{"compound": "WReS2Se2", "space_group": "Cm, No. 8", "system": "atomically thin sheet, 2 ML", "method": "r2SCAN+D3(BJ)", "share of 589 nm light that the free film absorbs [%]": 8.393, "share of 193 nm light that the free film absorbs [%]": 25.72}